{"formula": "low quartz (silica)", "xc": "r2SCAN+rVV10", "magnetic moment per formula unit [μB]": 0.00}
{"formula": "KCu3O2", "sg": "P-3m1", "xc": "r2SCAN+rVV10", "magnetic moment per formula unit [μB]": 0.00}
{"formula": "FeCoNa2F6", "sg": "C2/m, No. 12", "xc": "PBEsol", "remark": "another spin order may be lower", "magnetic moment per formula unit [μB]": 7.0}
{"formula": "Nb7C3Te8", "sg": "P-3m1, No. 164", "xc": "PBE", "magnetic moment per formula unit [μB]": 0.00}
{"formula": "CsTiBr3", "sg": "C2/m", "xc": "r2SCAN+U+rVV10", "magnetic moment per formula unit [μB]": 0.00}
{"formula": "Ti3Y4O12", "sg": "R-3, No. 148", "xc": "r²SCAN", "magnetic moment per formula unit [μB]": 0.00}
{"formula": "NbAlMn2O6", "sg": "R3, No. 146", "xc": "r2SCAN+U", "magnetic moment per formula unit [μB]": 0.00}
{"formula": "Al8Cr3LiO17", "sg": "Cm, No. 8", "xc": "PBE+U", "remark": "another spin order may be lower", "magnetic moment per formula unit [μB]": 2.99}
{"formula": "sodium aluminum hydride", "sg": "P21/c, No. 14", "xc": "HSE06", "magnetic moment per formula unit [μB]": 0.00}
{"formula": "AcSi", "sg": "Cmcm", "xc": "r²SCAN", "magnetic moment per formula unit [μB]": 0.00}
{"formula": "Ga5NiMn4", "sg": "P4/mmm, No. 123", "xc": "LAK", "remark": "another spin order may be lower", "magnetic moment per formula unit [μB]": 12.32}
{"formula": "V2S3Se", "sg": "P-3m1, No. 164", "xc": "PBE+D3(BJ)", "remark": "another spin order may be lower", "magnetic moment per formula unit [μB]": 1.59}
{"formula": "rutile CrO2", "sg": "P42/mnm", "xc": "PBEsol", "remark": "not the ground state", "magnetic moment per formula unit [μB]": 0.00}
{"formula": "FeRh4Si2", "sg": "R-3m", "xc": "r²SCAN", "remark": "the magnetic order is undecided", "magnetic moment per formula unit [μB]": 4.25}
{"formula": "copper aluminum ditelluride", "sg": "Pna21, No. 33", "xc": "r²SCAN", "magnetic moment per formula unit [μB]": 0.00}
{"formula": "spinel V3O4", "xc": "LDA", "remark": "other calculations of this phase find no net moment", "magnetic moment per formula unit [μB]": 2.85}
{"formula": "V3W3Cr2", "sg": "Immm", "xc": "r²SCAN", "magnetic moment per formula unit [μB]": 0.00}
{"formula": "TiTaCd2", "sg": "P4/mmm", "xc": "SCAN+rVV10", "remark": "another spin order may be lower", "magnetic moment per formula unit [μB]": 1.17}
{"formula": "SnNi6Cr", "sg": "P4/mmm, No. 123", "xc": "r²SCAN", "magnetic moment per formula unit [μB]": 2.18}
{"formula": "AcGeN", "sg": "C2/m, No. 12", "xc": "r2SCAN+rVV10", "magnetic moment per formula unit [μB]": 0.00}
{"formula": "Ti3GeC2", "sg": "P63/mmc, No. 194", "xc": "r2SCAN+rVV10", "magnetic moment per formula unit [μB]": 0.00}
{"formula": "CeRu3Ga2", "sg": "P6/mmm", "xc": "r²SCAN", "magnetic moment per formula unit [μB]": 1.47}
{"formula": "Sn2BaSb2", "sg": "Pnma, No. 62", "xc": "r2SCAN+rVV10", "magnetic moment per formula unit [μB]": 0.00}
{"formula": "Mg2NiO3", "sg": "P3112", "xc": "r2SCAN+U", "magnetic moment per formula unit [μB]": 0.00}
{"formula": "NiMnSc6", "sg": "Imm2, No. 44", "xc": "r²SCAN", "magnetic moment per formula unit [μB]": 2.57}
{"formula": "CrMnLiO4", "sg": "Imma, No. 74", "xc": "PBE", "magnetic moment per formula unit [μB]": 0.00}
{"formula": "GaY3O6", "sg": "Cmc21, No. 36", "xc": "r2SCAN0", "magnetic moment per formula unit [μB]": 0.00}
{"formula": "ReLa2LiO6", "sg": "P21/c, No. 14", "xc": "r²SCAN", "magnetic moment per formula unit [μB]": 0.00}
{"formula": "AlGa2CoIr2Ti3", "sg": "Amm2, No. 38", "xc": "MS-PBEl", "magnetic moment per formula unit [μB]": 0.33}
{"formula": "RbLa(O2)2", "sg": "I-42d", "xc": "HSE06", "magnetic moment per formula unit [μB]": 0.00}
{"formula": "Ga5RhFe4", "sg": "P4/mmm, No. 123", "xc": "LDA", "remark": "another spin order may be lower", "magnetic moment per formula unit [μB]": 2.05}
{"formula": "IrCa4O6", "sg": "R-3c, No. 167", "xc": "r²SCAN", "remark": "the magnetic order is undecided", "magnetic moment per formula unit [μB]": 1.00}